Computed values

YbIr2 in Fd-3m / r2SCAN meta-GGA / computed E<sub>gap</sub> 0.00 eV
Hf2ZrTiS4Se4 in P1 / RS-DDH / computed E<sub>gap</sub> 0.78 eV